formula & symmetry & system & functional & remark & result \\
\hline
InAl3Sb4 & P-43m & Sn on In's site & HSE06 & - & donor level (0/+) above E_v 1.45 eV; donor ionization energy (0/+) 0.06 eV \\
CoNi2Ge & No. 123 & - & PBEsol+DMFT & - & largest long-lived d-shell local moment in the paramagnetic state 0.491 μB; largest equal-time local magnetic moment of any d shell 1.466 μB; quasiparticle mass enhancement 1.722 \\
NdPd2Si & Pnma & - & r2SCAN & - & electron–phonon coupling constant λ 0.47; partial λ of the lowest three phonon branches relative to λ_tot 20 %; superconducting T_c without 4f moments 0.61 K; superconducting critical temperature T_c in anisotropic theory with 4f magnetism ignored 0.68 K; McMillan T_c neglecting 4f magnetic moments 0.72 K; T_c (Allen-Dynes, no 4f moments) 0.73 K \\
single-layer phosphorene/Os(0001) & - & - & r²SCAN+rVV10 & the sheet didn't stay whole & unrelaxed interfacial cleavage energy 3.403 J/m²; interfacial separation d_int 2.021 Å; contact work function 5.519 eV; change in vacuum level upon adsorption of the 2D material -1.248 eV \\
BaAg3Sb2 & No. 2 & neutral N in an interstitial position, periodic cell with 24 atoms & r²SCAN+D3(BJ) & - & DOS within ~0.4 eV of E_F 0.207 states/eV per atom \\
MgPd5 & Cmmm & (010) surface, ending in 2 Pd over MgPd & r2SCAN & - & workfunction 4.96 eV \\
Bi2WO4(TeO3)2 & No. 15 & free carriers (electrons) & r²SCAN with spin–orbit coupling & - & maximum PF/τ at 300 K 8.5 ×10¹⁰ W/(m K² s); maximum PF/τ at 600 K 12 ×10¹⁰ W/(m K² s); maximum PF/τ at 900 K 12 ×10¹⁰ W/(m K² s) \\
Cu2SnSeS2 & No. 36 & - & r2SCAN & - & lightness in the CIE L*a*b* color space 62; a* value 4; b* value 6; C* (CIELAB color) 7 \\
LiNbIrAl & F-43m & - & vdW-DF3-opt2 & doubtful: it includes the strain energy of another functional's geometry & enthalpy of formation -0.65 eV atom⁻¹ \\
Tl3La2USe6 & No. 12 & - & r²SCAN+rVV10 & - & m*_DOS (electrons) 2.7 m0; N_C (300 K) 1.1e+20 cm^-3; spacing of the two lowest conduction bands in the spin channel of the CBM 0.03 eV; m_h 18 m0; m*_DOS,h 10 m0; valence-band effective DOS at 300 K 8.5e+20 cm^-3 \\
ordered Hg0.2Cd0.8Te & No. 160 & - & r²SCAN+rVV10 & - & E_hull 2 meV atom⁻¹; E_coh per atom 2.30 eV atom⁻¹; density 6.18 g/cm³; formation energy E_f calculated with spin–orbit coupling (SOC) -0.441 eV atom⁻¹ \\
Ac2CoSnO6 & No. 12 & - & HSE06 & - & size of the largest magnetic moment inside any cobalt atomic sphere 2.62 μB \\
C8H16N2O2S2 & No. 14 & - & r²SCAN+rVV10 & - & volume per atom 9.4 Å³ per atom \\
ordered MgTe0.5Se0.5 & No. 160 & - & diffusion Monte Carlo on cohesion (with LDA's fixed nodes) & - & diffusion Monte Carlo cohesive energy 3.30 eV atom⁻¹ \\
C49 ZrSi2(010)/hexagonal GaN(10-10) & - & - & r²SCAN+rVV10 & - & shortest nearest-neighbor distance across the interface 1.82 Å; interfacial dipole energy 1.37 eV \\
NbO(N2H6)F5·H2O & Pnma & - & r²SCAN+rVV10 & - & average Bader volume of N 10.8 Å3; average Bader volume of H 1.9 Å3; average Bader volume of Nb 8.9 Å3; average Bader volume of O 16.2 Å3; average Bader volume of F 14.8 Å3 \\